Calculated properties

Compound & Space group & Method & Mean atomic volume [Å³ per atom] \\
\hline
GeSbTe$_3$ & P2$_1$/m, #11 & SCAN+rVV10 & 30 \\
Zr$_2$GeAs$_3$ & P$\bar{4}$m2, #115 & r2SCAN meta-GGA & 19 \\
LaHf2Zn & P4/mmm & SevenNet-l3i5 (machine-learned potential) & 23 \\
Pd$_4$IrSc$_5$ & P4/mmm, #123 & r2SCAN meta-GGA & 18 \\
LiAuGe2Cl6 & R-3 & r2SCAN meta-GGA & 28 \\
IrIn$_2$O$_6$ & P4$_2$/mnm, #136 & r2SCAN meta-GGA & 12 \\
Pb$_5$SrTe$_6$ & C2/m, #12 & GGA-PBEsol & 34 \\
Ir$_6$Cr$_5$Mo & Immm, #71 & r2SCAN meta-GGA & 14 \\